Calculations on Sc8O7 (P-3m1) with r²SCAN yield a unit cell volume (15 atoms) of 178.0 Å³ and a volume per atom of 11.87 Å³. Calculations on Sc2TaS5 (P-1) with r2SCAN+rVV10 yield a unit cell volume (64 atoms) of 1345 Å³. With PET-OMAD-S (machine-learned potential), we obtain for ScAlN2 (P4/nmm) a cell volume of 78.88 Å³, a number of formula units Z of 2 and a volume per atom of 9.860 Å³. Calculations on YPtNiIn (P63mc) with r²SCAN yield a unit cell volume of 151.8 Å³ and a number of atoms in the cell of 8.